With HISS, we obtain for rock-salt GaTe [Fm-3m] (at 6 GPa) a density of states within about 0.2 eV of the Fermi level of 0.327 states/eV per atom and a mean Fermi velocity of 13.47 10⁵ m/s.
With DFT-r2SCAN, we obtain for ScHf2Ni4Ge2Si2 [Immm] an energy of formation of -0.8 eV/atom.
Calculations on InGd [Pmmm, No. 47] with DFT-r2SCAN yield a mean Bader charge (Gd) of 1.14 e and a mean Bader charge (In) of -1.14 e.
With r2SCAN+U, we obtain for CoZnRb<sub>3</sub>Cs<sub>3</sub>O<sub>5</sub> [Cm, No. 8] an energy above hull of 7 meV/atom and a density of 4.62 g/cm³.
Calculations on a sulfur-for-phosphorus substitution (SP) in triclinic RuP<sub>4</sub> (2i site at (0.27, 0.43, 0.45), under the growth conditions most favorable for the defect) with r2SCAN with HSE06 band edges (remark: further charges may be stable) yield a formation energy with Fermi level in mid gap of 0.65 eV.
Calculations on SiTe [Cmc2<sub>1</sub>, No. 36] (300 K) with r2SCAN+rVV10 yield a median speed (heat carriers along the best direction) of 1.8 km/s and a median lifetime (heat carriers along the best direction) of 12 ps.
Calculations on a samarium-for-calcium substitution (SmCa) in TiCa<sub>2</sub>O<sub>4</sub> [Pnma, No. 62] (4c site (0.22, 0.25, 0.49), most favorable growth conditions for this defect) with r2SCAN with HSE06 band edges (remark: further charges may be stable) yield a formation energy with Fermi level in mid gap of -0.96 eV.
Calculations on a neutral Be vacancy in BeSe [P4/nmm] (64-atom cell, Se-rich) with r2SCAN+D3(BJ) yield a defect formation energy of 1.8 eV.
With DFT-r2SCAN, we obtain for Rb<sub>2</sub>SiF<sub>6</sub> [Fm-3m, No. 225] a highest polar longitudinal frequency of 791 cm-1.
With DFT-HSE06, we obtain for a neutral As-on-Al antisite (site 2 of 2) in InAl2BAs4 [R3m] (32-atom cell) (remark: doubtful) a net spin moment of the cell of 0.500 μB and a largest spin moment on one atom of 0.041 μB.
Calculations on holes in Sr2SiS4 [P21/m] with HSE06 + spin-orbit coupling yield a Seebeck coefficient at 300 K (doping 1e+18 per cm³) of 590 μV/K, a Seebeck coefficient at 300 K (doping 1e+19 per cm³) of 393 μV/K, a Seebeck coefficient at 300 K (doping 1e+20 per cm³) of 205 μV/K and a Seebeck coefficient at 300 K (doping 1e+21 per cm³) of 52 μV/K.
Calculations on Ta<sub>2</sub>Te<sub>2</sub>Se<sub>3</sub>S<sub>3</sub> [Pm, No. 6] (1:1 superlattice) with PET-MAD-S 1.6 (machine-learned potential) yield an energy of formation of -0.6 eV/atom.